Simulation summary

BaCo2Si2O7 (C2/c, no. 15)
functional: r²SCAN+U
rms displacement at 298 K (Ba, a): 0.109 Å
rms displacement at 298 K (Ba, b): 0.099 Å
rms displacement at 298 K (Ba, c): 0.083 Å
rms displacement at 298 K (Co, a): 0.097 Å
rms displacement at 298 K (Co, b): 0.085 Å
rms displacement at 298 K (Co, c): 0.083 Å